Calculations on Cl$_{2}$Ga [Pnna] with r2SCAN+rVV10 yield a mean Bader basin volume V$_{Bader}$ of Ga of 16.9 Å3 and a mean Bader basin volume V$_{Bader}$ of Cl of 30.8 Å3.
Calculations on NbPtSe$_{6}$Sn [R3] with optB88-vdW yield a density of states within about 0.2 eV of the Fermi energy of 0.424 states/eV per atom.
Calculations on C5H8CuO5 [P21/c] with r2SCAN+rVV10 yield a mean Bader basin volume V$_{Bader}$ of Cu of 10.2 Å3, a mean Bader basin volume V$_{Bader}$ of H of 5.2 Å3, a mean Bader basin volume V$_{Bader}$ of C of 7.0 Å3 and a mean Bader basin volume V$_{Bader}$ of O of 15.0 Å3.
With HSEsol, we obtain for the (100) facet of AsBa$_{2}$ [I4/mmm] (7.4 Å slab) (remark: doubtful: it includes the strain energy of another functional's geometry) a surface formation energy of 0.45 J/m2.
Calculations on GeSe$_{4}$Ti [Cmc2$_{1}$] with r2SCAN+rVV10 yield a B$_{0}$ of 33 GPa.
With r²SCAN, we obtain for Ga$_{3}$NiY$_{2}$ [Cm] a DOS(E$_{F}$) of 0.39 per eV per atom.
With r²SCAN, we obtain for O$_{8}$Pb$_{2}$Ti$_{3}$ [C2/m] a calculated Kane energy at the minimum direct band gap of 0.10 eV.
With HSE06 + SOC, we obtain for mobile electrons in ε-Bi$_{2}$O$_{3}$ a Seebeck coefficient at 900 K and a carrier concentration of 1e+18 cm⁻³ of -609 uV/K, a Seebeck coefficient at 900 K and a carrier concentration of 1e+19 cm⁻³ of -412 uV/K, a Seebeck coefficient at 900 K and a carrier concentration of 1e+20 cm⁻³ of -226 uV/K and a Seebeck coefficient at 900 K and a carrier concentration of 1e+21 cm⁻³ of -90 uV/K.
With r2SCAN+rVV10, we obtain for calcite-type BFeO$_{3}$ (remark: with HSE06's ε∞) a maximum phonon frequency at Γ with the non-analytical term correction of 1392 cm⁻¹.
With r²SCAN, we obtain for FeMo$_{3}$V$_{3}$ [P2$_{1}$/m] a DOS(E$_{F}$) of 0.82 per eV per atom.
Calculations on HfPt$_{4}$Zn$_{2}$Zr [P4/mmm] with r²SCAN yield an unscreened free-carrier plasma energy ħω_p of 1.96 eV, a lowest-energy plasmon of 13.57 eV, a solar energy absorption of an opaque layer of 44 %, a visible light transmittance of a 10 nm film of 17 %, an energy width ΔE of the hyperbolic window of 0.00 eV and an average imaginary part of the interband relative permittivity (800–2500 nm) of 36.
With r²SCAN, we obtain for Rh$_{4}$Sb$_{3}$Sr$_{2}$Y [P$\bar{4}$m2] a cell volume per atom of 22.5 A^3/atom.
Calculations on the 155Gd Mössbauer spectrum of LiGdP2S6 [P-1] with r²SCAN yield a Gd IS (vs. SmPd$_{3}$ source) of 0.60 mm/s, a Gd quadrupole interaction eQV_zz of -3.62 mm/s, a gadolinium electric field gradient (V$_{zz}$) of -8.22 ×10²¹ V/m² and a Gd-site field-gradient asymmetry parameter of 0.62.
Calculations on Ag$_{3}$Bi$_{3}$NiSc [Amm2] with r2SCAN+rVV10 yield a crystallographic density D$_{x}$ of 9.75 g/cm3, a decomposition energy ΔE$_{d}$ (compound minus competing phases) of 48 meV/atom, a crystal binding energy relative to isolated atoms of 3.50 eV per atom and a density of states at the Fermi level of 0.21 per eV per atom.
Calculations on La on Hf's site in monoclinic HfO2 [P21/c] with r2SCAN with HSE06 band edges yield a PL FWHM (300 K, electron capture, initial charge 0) of 0.69 eV.
With r²SCAN, we obtain for olivine-type Mg$_{2}$S$_{4}$Sn a modulus of rigidity (G) of 29 GPa and a modulus of elasticity of 73 GPa.
Calculations on Ca$_{\mathrm{Na}}$ in tetragonal BH$_{4}$Na [P4$_{2}$/nmc] with DD-RSH-CAM yield a (+/0) level relative to the valence band maximum of 8.40 eV, a donor ionization energy (+/0) of 1.55 eV, an acceptor ionization energy (0/-) of 9.12 eV and a (0/-) level's depth below the conduction band minimum of 0.83 eV.
With r²SCAN, we obtain for Ag$_{3}$Au$_{2}$La$_{4}$ [P$\bar{3}$m1] (remark: metallic, and in good metals electrons carry most of the heat) a B/G of 3.44, a v$_{l}$ of 3.03 km s⁻¹, a shear sound velocity of 1.39 km s⁻¹, a mean sound speed of 1.57 km s⁻¹, a T$_{D}$ of 158 K and a lower limit of lattice thermal conductivity of 0.37 W/m·K.
Calculations on C6H4N3NaO3S [P21/c] with r2SCAN+rVV10 shifted to the HSE06 gap yield a static index of refraction (electronic only) of 1.76, an electronic dielectric constant of 3.11, an index of refraction at 589 nm of 1.82, a Δn (long-wavelength limit) of 0.353, a birefringence value (Δn) at λ = 589 nm of 0.421 and an Abbe value of 18.
Calculations on PuCeLi<sub>2</sub>Cl<sub>8</sub> [P2/m] with r2SCAN+U yield a magnetic moment per atom of 0.50 μB per atom.
Calculations on Ga$_{2}$GeN$_{4}$Zn [I$\bar{4}$2m] (T/K = 600) with r²SCAN yield a phonon frequency at which cumulative κ$_{lat}$ reaches 50% of the total of 92 cm⁻¹ and a phonon frequency at which cumulative κ$_{lat}$ reaches 90% of the total of 212 cm⁻¹.
Calculations on K$_{2}$O$_{3}$Ti [Cmcm] with r²SCAN yield a single-axis rms displacement u$_{rms}$ (K, 298 K) of 0.131 angstrom, a single-axis rms displacement u$_{rms}$ (Ti, 298 K) of 0.084 angstrom and a single-axis rms displacement u$_{rms}$ (O, 298 K) of 0.125 angstrom.
With HSEsol, we obtain for scheelite-type BaMoO$_{4}$ a calculated bandgap energy of 5.73 eV. When BaMoO4 (I41/a) is measured, the optical gap is 4.47 eV (scheelite, powder, ball-milled 30 min at 850 rpm, crystallite size 27 nm, UV-Vis absorption).
With r²SCAN, we obtain for Zr2CoNi [P-1] a heat of formation of -0.28 eV per atom.
With r²SCAN, we obtain for Hf$_{2}$P$_{3}$Sc [Pnma] a ρλ figure of merit along the worst transport axis of 17.1 ×10⁻¹⁶ Ω m².
With r2SCAN with HSE06 band edges, we obtain for H$_{\mathrm{i}}$ in Cu$_{2}$HgS$_{4}$Sn [I$\bar{4}$2m] a (+/0) level relative to the valence band maximum of 0.69 eV and a donor ionization energy (+/0) of 0.00 eV.
With HSE, we obtain for Be$_{2}$F$_{6}$Mg [C2/c] a calculated bandgap energy of 10.34 eV.
Calculations on Bi$_{\mathrm{As}}$ in rocksalt AsIn [Fm$\bar{3}$m] (1/16 substitution) with OFR2 (remark: doubtful: it includes the strain energy of another functional's geometry) yield a ΔE$_{sub}$ of 0.52 eV.
With r²SCAN, we obtain for Cu$_{2}$O$_{11}$Ta$_{4}$ [C2/c] an elastic stiffness C46 of -12.9 GPa.
Calculations on Ge$_{3}$Se$_{4}$Sr [Pm] with r2SCAN+rVV10 yield a strontium electric field gradient (V$_{zz}$) of 4.76 ×10²¹ V/m², a Sr-site field-gradient asymmetry parameter of 0.84, an abs(C$_{Q}$) for Sr of 35.1 MHz and a highest Sr NQR frequency of 5.50 MHz.
With r2SCAN, with HSE06's ε∞, we obtain for Gd$_{6}$O$_{12}$W [R$\bar{3}$] a frequency of the highest optical mode at the Γ point (LO–TO splitting included) of 784 cm⁻¹ and a refractive index for light polarised along the slowest principal axis of 2.05.
Calculations on C22H26CuF6N6O2Si [P-1] with r2SCAN+rVV10 shifted to the HSE06 gap yield a static index of refraction (electronic only) of 1.72, an electronic dielectric constant of 2.95, an index of refraction at 589 nm of 1.76, a Δn (long-wavelength limit) of 0.351, a birefringence value (Δn) at λ = 589 nm of 0.400 and an Abbe value of 23.